First-principles data

Co4GeAs3 [No. 6] | r2SCAN | net spin moment: 0.06 μB/atom
Sr2ScNbO6 [No. 12], electrons in the conduction band | HSE06 + SOC | thermopower at 600 K for a doping level of 1e+18 cm⁻³: -686 μV K⁻¹ | thermopower at 600 K for a doping level of 1e+19 cm⁻³: -489 μV K⁻¹ | thermopower at 600 K for a doping level of 1e+20 cm⁻³: -300 μV K⁻¹ | thermopower at 600 K for a doping level of 1e+21 cm⁻³: -142 μV K⁻¹
RbCrSn2Cl8 [No. 2] | r2SCAN+U+rVV10 | Cr-site μ_spin magnitude (incl. SOC): 2.73 μ_B
LuPO4 [I41/a] | r2SCAN | n(O 2p) per atom summed over filled states: 5.0 | occupied O 2p band center relative to the valence band maximum: -2.87 eV
HgBeSe2 [No. 115] | r2SCAN | E_hull: 78 meV per atom | cohesion energy: 2.85 eV atom⁻¹ | mass density: 6.73 g/cm³ | formation energy per atom including spin-orbit coupling: -0.531 eV atom⁻¹
C4H6O6 [P21] | r2SCAN+rVV10 | E(VB) − E(VB−1): 0.15 eV
Pd3Ag4Au [No. 71] | r2SCAN | imaginary dielectric function ε2 (interband only) at 3 eV: 8.4 | imaginary dielectric function ε2 (interband only) at 5 eV: 4.2
Li5AlSi2O8 [No. 5] | r2SCAN+rVV10 | computed energy gap: 5.46 eV
Cu2MgTe2 [No. 43] | r2SCAN | computed energy gap: 0.88 eV
AgGeSbO5 [C2/c] | r2SCAN | conduction-band Fröhlich electron–phonon coupling constant: 1.49 | electron polaron binding energy Ep: 81 meV | e⁻ polaron eff. mass: 0.41 m_e | Fröhlich polaron coupling constant for holes: 5.82 | average energy of the polar longitudinal-optic modes: 54 meV
BaTeS3 [No. 62], holes | HSE06 + SOC | thermopower at 300 K for a doping level of 1e+18 cm⁻³: 612 μV K⁻¹ | thermopower at 300 K for a doping level of 1e+19 cm⁻³: 414 μV K⁻¹ | thermopower at 300 K for a doping level of 1e+20 cm⁻³: 227 μV K⁻¹ | thermopower at 300 K for a doping level of 1e+21 cm⁻³: 77 μV K⁻¹
La2RhTl8 [P4/mmm] | r2SCAN | real part ε1 of the complex permittivity for 633 nm light: -13 | absorptive part ε2 of the complex permittivity for 633 nm light: 18
non-crystalline HfO2–BaO–WO3 (61 mol% HfO2, 27 mol% BaO, 12 mol% WO3) | r2SCAN+rVV10 (remark: a learned potential made the glass) | ρ: 7.556 g/cm³ | Young's modulus E: 79.808 GPa | average number of nearest neighbors per cation: 6.457 | mean bond length: 2.301 Å | formation energy: -3.423 eV atom⁻¹
GaRhO4 [No. 14] | HSE06 | maximum magnitude of the atomic-sphere moment μ(Rh): 0.82 μ_B | maximum magnitude of the atomic-sphere moment μ(O): 0.20 μ_B
MgBe3Se4 [No. 38] | r2SCAN+rVV10 | bulk modulus B: 70 GPa
BaAgZnF6 [No. 5] | r2SCAN | K/G: 4.88 | longitudinal sound velocity: 3.89 km/s | shear sound velocity: 1.56 km/s | average speed of sound: 1.77 km/s | Debye temperature TD: 206 K | amorphous limit of the lattice thermal conductivity: 0.60 W/(m·K)
CaPtO3 [No. 148], temperature: 300 | Boltzmann equation in PET-MAD, on a structure that the potential relaxed and DFT didn't | orientationally averaged κph at T = 300 K from the BTE with MLIP force constants: 6.92 W/(m·K) | largest eigenvalue of the κl tensor at 300 K (MLIP + BTE): 7.97 W/(m·K) | smallest eigenvalue of κ_lat (ML potential, phonon BTE, T = 300 K): 4.83 W/(m·K) | κL,max/κL,min at 300 K (MLIP, BTE): 1.65 | orientation-averaged phonon thermal conductivity at 300 K excluding phonon-isotope scattering (BTE with MLIP force constants): 6.94 W/(m·K) | average fractional linewidth Γ/ω at T = 300 K from the phonon BTE with an ML potential: 2.24 %
BaCa3Ge4O12 [No. 6] | rigid-ion Morse (force field) (remark: doubtful) | cell volume per atom: 10.9 Å³ per atom
Sr2Ag16In [No. 160] | r2SCAN | n(Ag 4d) per atom summed over filled states: 9.9 | normalized first moment of the occupied Ag 4d projected density of states about EF: -4.86 eV | n(In 5s) per atom summed over filled states: 1.6 | normalized first moment of the occupied In 5s projected density of states about EF: -5.40 eV | n(In 5p) per atom summed over filled states: 2.5 | normalized first moment of the occupied In 5p projected density of states about EF: -3.13 eV
cubic titanium trialuminide, (001) biaxial strain, ε∥ = +1%, ε⊥ = 0 | PBEsol | lowest zone-center optical phonon frequency (negative if imaginary): 251.5 1/cm
In0.3125Al0.4375Ga0.25P/GaAs on GaAs(001) | HSE06 + SOC | conduction band lineup (GaAs measured from In0.3125Al0.4375Ga0.25P): -0.076 eV | valence band lineup (In0.3125Al0.4375Ga0.25P measured from GaAs): -0.678 eV | computed band gap Eg of In0.3125Al0.4375Ga0.25P: 2.058 eV | computed band gap Eg of GaAs: 1.304 eV
MnIr2Zn [No. 225] | r2SCAN | net spin moment: 0.00 μB/atom
BaAl4O7 [No. 31], calculated at 300 K | r2SCAN | median phonon group velocity (heat-carrying modes, minimum-κ direction): 1.3 km/s | median τ of heat-carrying phonons along the direction of lowest κ: 1.7 ps
TlCd3O4 [No. 31] | r2SCAN | R(450 nm): 18 % | R(550 nm): 9 % | R(633 nm): 14 % | R(650 nm): 15 %